Simulation summary

Calculations on Ti3TaIn2 (P4/mmm) with r2SCAN+rVV10 (remark: the magnetic order is undecided) yield a magnetic moment of 0.00 μB per formula unit. Calculations on Mo3Ir3Pt (P63/m) with r2SCAN+rVV10 yield a magnetic moment of 0.00 μB per formula unit. With hybrid DFT (HSE06), we obtain for Li2Be(NH2)4 (I-42m) a magnetic moment of 0.00 μB per formula unit. With DFT (PBEsol), we obtain for L12 YPt3 (Pm-3m) a magnetic moment of 0.00 μB per formula unit. Calculations on V6GaPb (Pm-3) with SCAN (remark: another spin order may be lower) yield a magnetic moment of 2.28 μB per formula unit. Calculations on MnV3P2 (I4mm) with r2SCAN+SOC (remark: another spin order may be lower) yield a magnetic moment of 3.93 μB per formula unit. With DFT (r2SCAN), we obtain for La(OH)2Br (P21/m) a magnetic moment of 0.00 μB per formula unit. Calculations on chalcopyrite-type zinc tin antimonide with r2SCAN+rVV10 yield a magnetic moment of 0.00 μB per formula unit.